According to r²SCAN, hexagonal lanthanum oxysulphide (P-3m1) has an E above hull of 0.0 meV/atom, an atomization energy per atom of 6.76 eV per atom and a crystallographic density D_x of 5.72 g/cm3. Experiment gives it a density of 5.81 g/cm³ (hexagonal).
At the r²SCAN level, Y2TeH4 (R-3m) shows a minimum optical phonon frequency ω_min at the Γ point (imaginary modes negative) of 107.4 cm^-1, a direction-averaged optical dielectric constant of 8.265 and a directionally averaged long-wavelength refractive index of 2.875.
At the r2SCAN + spin-orbit coupling level, K2UOS3 (Immm) shows an energy separation of the spin-split valence bands of 0.00 meV, a VB spin-splitting coefficient α of 0.00 eV Å, a SOC-induced conduction-band spin splitting of 0.00 meV and a CB spin-splitting coefficient α of 0.00 eV Å.
According to r²SCAN, Zr4GeC2S (P-6m2) (remark: metallic, and in good metals electrons carry most of the heat) has a κ_e at 300 K (Wiedemann–Franz, PBEsol) of 16 W/m-K, a B/G of 1.53, a v_l of 6.85 km/s, a transverse elastic wave velocity v_t of 4.05 km/s, a v_m of 4.48 km/s, a Debye temperature θ_D of 529 K and an amorphous limit of the lattice thermal conductivity of 1.3 W/m-K.